- melt-quenched amorphous Al₂HfO₅, S_Al, averaged over sites: HSE06 hybrid DFT (remark: this method failed its lab check; a learned potential made the glass) effective correlation energy U (charge +2) -3.00 eV, effective correlation energy U (charge +1) 2.86 eV